At the DFT-PBEsol level, In4As2NP (Cm) shows a unit cell volume of 381.1 Å³ and a number of atoms in the cell of 16. At the DFT (r2SCAN) level, Ba3MoN3 (P63/m) shows a unit cell volume of 344.0 Å³ and a number of formula units Z of 2.